Computed values

1. Li2GaVO4 in P-1, triclinic: r2SCAN+U mean Bader basin volume (Li) 3.0 Å³, mean Bader basin volume (Ga) 6.9 Å³, mean Bader basin volume (V) 7.7 Å³, mean Bader basin volume (O) 12.8 Å³
2. ZrMo2 on Si (110): DFT (r2SCAN) interface energy -0.15 J/m²
3. LiAlB2O5 in C2/c, monoclinic: DFT (r2SCAN) strongest infrared line 1414 cm-1, strongest infrared line's intensity 1843 km/mol, total infrared intensity 6837 km/mol, highest polar longitudinal frequency 1563 cm-1
4. Hg2Cd4S3Se3 in P3m1, trigonal: DFT (LDA) theoretical band gap 0.00 eV
5. BaSrNbWO6 in F-43m: r2SCAN+U energy of formation -2.94 eV per atom
6. MgZr2N in R-3m, rhombohedral: DFT (r2SCAN) (remark: without LO-TO splitting) top optical phonon 508 cm⁻¹
7. Ga2AlSb3 in F222, orthorhombic: DFT (r2SCAN) lattice constant a 3.128 Å, lattice constant b 7.753 Å, lattice constant c 23.22 Å, density 6.273 g/cm³, mean distance to the nearest neighbour 2.828 Å, mean distance from Sb to its 6 nearest neighbours 2.941 Å
8. AgNb2Se2S4 in C2/m, monoclinic: r2SCAN+rVV10 unscreened plasma energy of free electrons 2.20 eV, least unscreened plasma energy over polarisations 0.69 eV, lowest plasmon 20.54 eV, sunlight absorbed by an opaque piece 62 %, daylight through a 10 nm film 42 %, width of hyperbolic range 0.44 eV
9. pyrochlore Ca2Ta2O7, electrons in the conduction band: HSE06 with spin–orbit coupling highest power factor over relaxation time (with a coefficient of at least 100 microvolt per K, 300 K) 8.6 ×10¹⁰ W/(m K² s)
10. NiIn2 in I4/mcm: DFT (r2SCAN) volume 18.5 Å³ per atom
11. Ag2TeO4 in C2/m, monoclinic: DFT (r2SCAN) elastic constant (C44) 13.0 GPa, elastic constant (C55) 45.9 GPa, elastic constant (C66) 27.4 GPa, elastic constant (C15) 25.5 GPa, elastic constant (C25) 13.8 GPa, elastic constant (C35) 39.4 GPa
12. RbNb3O6(TeO3)2 in Pbcm, orthorhombic: DFT (r2SCAN) electron mass (along c) 0.55 m_e, electron mass (along b) 5.8 m_e, electron mass (along a) 10 m_e
13. Li2PdF6 in P42/mnm, tetragonal, absolute temperature 300 K: DFT (r2SCAN) frequency below which heat is carried (50%) 68 cm-1, frequency below which heat is carried (90%) 207 cm-1
14. Rb7EuFe6O2(PO4)8 in P-1, triclinic: r2SCAN+U shifted to the HSE06 gap refractive index at 589 nm (at 45° from b) 1.67, refractive index at 589 nm (at 58° from a) 1.68, refractive index at 589 nm (at 37° from a) 1.71
15. GdY2SbO7 in Cmcm, orthorhombic: DFT (r2SCAN) sizes of spin moments (with spin-orbit coupling, Gd) 6.85 μB
16. Mg14ZnFeO16 in Pmmm, orthorhombic: r2SCAN+U gain of a spin spiral over the lowest collinear order 0.0 meV per magnetic atom, share of a twist's cost that competing couplings take away 0.00 %, angle from collinear of the spiral's nearest spins that turn 0.00 °, twist of the spin spiral 0 ° per nm